DFT results

SiO2(amorphous)/HfO2(largely crystalline) with a layer of 50% Ge–50% V mixed oxide containing 3.6×10¹⁴ cations/cm²
functional: r2SCAN
remark: a learned potential made the glass; this method failed its lab check
threshold shift: -0.140 V
added thickness: 1.690 Å
energy per cation from its crystalline oxide: 0.116 eV

intermetallic Sc8IrGa3 (space group P63mc)
functional: r2SCAN
sunlight absorbed by an opaque piece: 46 %
daylight through a 10 nm film: 25 %
width of hyperbolic range: 0.00 eV
mean interband ε2 from 800 to 2500 nm: 36

alpha-iron disilicide, -2% uniaxial strain parallel to [001]
functional: rVV10
lowest optical phonon at the zone centre (negative if imaginary): 226.6 cm⁻¹

intermetallic RuNiCu (space group Imm2), +0.8% uniaxial strain parallel to [010]
functional: optB88-vdW
density of states within about 0.2 eV of the Fermi level: 1.590 states/eV per atom
mean Fermi velocity: 1.980 10⁵ m/s
energy relative to the unstrained cell: 0.360 meV/atom
uniaxial stress, positive in tension: 0.759 GPa

strontium mercury germanide Sr2HgGe (space group Fm-3m), (110) surface plane, thickness t = 10.9 Å
functional: HSE06
computed band gap: 0.26 eV

Cu4NiSi2S7 (space group P1)
functional: r2SCAN
vibrational free energy (50 K): 45 meV/atom
vibrational free energy (100 K): 42 meV/atom
vibrational free energy (200 K): 27 meV/atom
vibrational free energy (298 K): 3 meV/atom
vibrational free energy (600 K): -110 meV/atom
vibrational free energy (1000 K): -319 meV/atom

inverse spinel magnesium gallate (space group Imma), Zn_Ga defect, 4e site (0, 0.25, 0.63)
functional: r²SCAN with HSE06 band edges
remark: further charges may be stable
unpaired electrons (charge 0): 1
unpaired electrons (charge -1): 0.00

cubic Al (111)/cubic TiPtGe (110) Schottky contact, lattice match 2
functional: r²SCAN+rVV10 with HSE06 band edges
remark: this method failed a lab check: a barrier's change between two metals on one substrate
electron barrier: 0.775 eV
hole barrier: 0.730 eV

Fm-3m Co(111) on Fm-3m K2Te(111)
functional: r²SCAN+rVV10
remark: this method failed a lab check: work of separation
work of separation: 0.664 J/m²

lanthanum ruthenium silicide La2Ru5Si4 (space group Fmmm)
functional: r2SCAN
permittivity at 633 nm (ε1): 6.2
permittivity at 633 nm (ε2): 18

lithium strontium scandium fluoride LiSrScF6 (space group P-31c)
functional: r²SCAN shifted to the HSE06 gap
onset of direct absorption at 1 per μm: 9.82 eV
computed onset above band gap: 0.04 eV
onset of direct absorption at 10 per μm: 9.88 eV
direct absorption at 589 nm: 0.00 per μm
efficiency of an ideal solar cell 0.5 μm thick by direct absorption: 0.0 %

Ag7Te3S (space group Cm)
functional: r2SCAN
plasma frequency: 2.34 eV
rms Fermi velocity: 3.70 ×10⁵ m/s
resistivity times mean free path: 36.0 ×10⁻¹⁶ Ω m²
lowest plasma frequency: 1.43 eV
highest plasma frequency: 2.88 eV
resistivity times mean free path along best axis: 23.9 ×10⁻¹⁶ Ω m²